{"compound": "Na3Li4Cu2Cl11", "space_group": "P-1, no. 2", "method": "r2SCAN", "unit cell volume (Z = 1) [Å³]": 430.6, "volume per atom [Å³]": 21.53}